Simulation summary

1. TiVC (I41md, tetragonal): mBEEF (remark: doubtful: it includes the strain energy of another functional's geometry) formation energy -0.54 eV/atom
2. (0 0 1) ordered Hf0.5Zr0.5O2 surface (P21, monoclinic), top layer O, then O and Zr, from the bulk band edges: r²SCAN surface electron affinity 3.21 eV
3. SnF3 (P-1, triclinic): r2SCAN+rVV10 nearest neighbours (Sn–F) 1.93 Å
4. Er6Zn23Ge (Fm-3m, cubic): r²SCAN nearest neighbours (Zn–Zn) 2.57 Å, nearest neighbours (Er–Ge) 2.74 Å